First-principles data

Q: What does HSE06+SOC give for an In0.25Al0.5Ga0.25N/Ga0.9375In0.0625N heterostructure on a (0001) GaN substrate?
A: The calculated band gap of Ga0.9375In0.0625N is 2.962 eV.